DFT results

EAM (force field) run on TiCuNi4 (R3m) finished: bulk modulus = 132 GPa
DFT (r2SCAN) run on LaVS3 (Pnma) finished: bulk modulus = 90 GPa
r²SCAN+rVV10 run on MgZnTe2 (P-4m2) finished: bulk modulus = 45 GPa
DFT (r2SCAN) run on BaCa2Rh (Cmcm) finished: bulk modulus = 21 GPa
DFT (PBEsol) run on Nb2Si3C5 (P3m1) finished: bulk modulus = 205 GPa
DFT (PBEsol) run on Hf4NbN5 (I4/m) finished: bulk modulus = 291 GPa
DFT (r2SCAN) run on Sc2Fe2Ge2C (C2/m) finished: bulk modulus = 122 GPa
r²SCAN+rVV10 run on TlErP2Se6 (P2_1) finished: bulk modulus = 30 GPa
DFT (r2SCAN) run on SrMg2Zn4 (Immm) finished: bulk modulus = 41 GPa
DFT (r2SCAN) run on CaLa2Pt9 (R-3m) finished: bulk modulus = 166 GPa
PET-MAD-S 1.6 (machine-learned potential) run on IrSn2 (Fm-3m) finished: bulk modulus = 110 GPa
DFT (r2SCAN) run on Sc4NbRh5 (P4/mmm) finished: bulk modulus = 156 GPa
SevenNet-l3i5 (machine-learned potential) run on Ta2WGe6 (C222) finished: bulk modulus = 155 GPa
DFT (r2SCAN) run on TmAu4 (I4/m) finished: bulk modulus = 133 GPa
DFT (LDA) run on Nb5Cu4Si4 (I4/m) finished: bulk modulus = 209 GPa
optB86b-vdW run on WRu2Ni (P4/mmm) finished: bulk modulus = 306 GPa
SevenNet-l3i5 (machine-learned potential) run on ErVS4 (I4_1/amd) finished: bulk modulus = 64 GPa
r²SCAN+rVV10 run on Cs3As2Cl9 (P-3m1) finished: bulk modulus = 17 GPa
r²SCAN+rVV10 run on TiNbSe4 (P2/m) finished: bulk modulus = 39 GPa
DFT (PBEsol) run on MgGeAsP (I212121) finished: bulk modulus = 62 GPa
PET-OMat-S (machine-learned potential) run on SrAuSi (P63/mmc) finished: bulk modulus = 61 GPa
r²SCAN+rVV10 run on SO2 (sulfur(IV) oxide) (Aea2) finished: bulk modulus = 12 GPa
DFT (r2SCAN) run on Y2Pd2Ga3 (C2/m) finished: bulk modulus = 104 GPa
DFT (r2SCAN) run on Ba5Pd2Ag (I4/mcm) finished: bulk modulus = 21 GPa
DFT (r2SCAN) run on La2Ta2O5Se2 (I4/mmm) finished: bulk modulus = 104 GPa
DFT (r2SCAN) run on Y4Fe3Al16 (P4/mmm) finished: bulk modulus = 88 GPa
r²SCAN+U run on Bi2CoPtO8 (Cmmm) finished: bulk modulus = 172 GPa
DFT (r2SCAN) run on SrAg2Au4 (I4/mmm) finished: bulk modulus = 94 GPa
r²SCAN+rVV10 run on Nb3Te2 (I4/mmm) finished: bulk modulus = 65 GPa
PET-OMat-S+D3(BJ) (machine-learned potential) run on Ag3CuAl4Te8 (P-4) finished: bulk modulus = 51 GPa
DFT (r2SCAN) run on Sc3NiPd2 (P4/mmm) finished: bulk modulus = 119 GPa
DFT (r2SCAN) run on LaBN2 (P-1) finished: bulk modulus = 128 GPa